DFT results

With HSE06, we obtain for NaVO5As [P21/c] a theoretical direct gap Eg^dir of 3.20 eV.
With PBEsol, we obtain for Ti2N2O [I4/mmm] (remark: without LO-TO splitting) an ω_max(Γ) of 773 1/cm.
With r2SCAN with HSE06 band edges, we obtain for Mg on Zn's site in MgZn3O4 [Cm] (site 2a at 0.25 0 0.91, in the growth that favours it most) a charge-state 0 formation energy (EF at the VB maximum) of 0.11 eV.
Calculations on Zr2InScO4 [Cmmm] with PBEsol yield a formation energy of -2.31 eV per atom.